## ScPdAu4 (C2/m)
r2SCAN+D3(BJ)-ATM results
volume of the unit cell (Z = 2): 205.1 Å³

## monoclinic Pd6AuIn (C2/m)
r2SCAN results
volume of the unit cell (16 atoms): 251.8 Å³

## cubic Ti6CoPd (Pm-3)
LDA results
volume of the unit cell: 115.6 Å³
number of atoms in the cell: 8
volume per atom: 14.45 Å³

## ZrPtSSe3 (Pm)
GFN1-xTB (tight binding) results
remark: doubtful: it relaxed to a cell whose proportions differ from the given one's by over 8%
volume of the unit cell: 127.0 Å³
number of formula units Z: 1

## Mo4Co4Si7 (I4/mmm)
r2SCAN results
volume of the unit cell: 734.4 Å³
number of atoms in the cell: 60

## orthorhombic La4RuAu3 (Pmm2)
HSE06 results
volume of the unit cell: 214.6 Å³
number of atoms in the cell: 8
volume per atom: 26.83 Å³

## cubic ordered Al0.75In0.25P (P-43m)
PBE results
volume of the unit cell (8 atoms): 176.7 Å³

## tetragonal Cs2NaInBr5Cl (I4mm)
PBEsol results
volume of the unit cell (Z = 2): 662.8 Å³
volume per atom: 33.14 Å³

## B2 LuAu (Pm-3m)
r2SCAN results
volume of the unit cell (Z = 1): 43.00 Å³

## Ca2TiGeO6 (Fm-3m)
OFR2 results
volume of the unit cell (Z = 4): 435.3 Å³

## trigonal GaAl5P3As3 (P3m1)
CHGNet 0.3.0 (machine-learned potential) results
volume of the unit cell: 264.1 Å³
number of atoms in the cell: 12
volume per atom: 22.01 Å³

## chalcopyrite copper indium telluride
WC results
volume of the unit cell (Z = 4): 484.5 Å³
volume per atom: 30.28 Å³

## monoclinic ordered Ga0.75In0.25Sb (Cm)
MACE-MPA-0 (machine-learned potential) results
volume of the unit cell (16 atoms): 500.5 Å³
volume per atom: 31.28 Å³

## rhombohedral CsI3O2 (R-3m)
r2SCAN+rVV10 results
volume of the unit cell (hexagonal axes): 535.5 Å³
number of formula units Z: 3

## monoclinic Bi2MgMnS4Br2 (C2/m)
r2SCAN results
volume of the unit cell (Z = 2): 478.2 Å³

## orthorhombic zirconium triiodide (Pmmn)
vdW-DF3-opt2 results
volume of the unit cell (Z = 4): 586.7 Å³
volume per atom: 36.67 Å³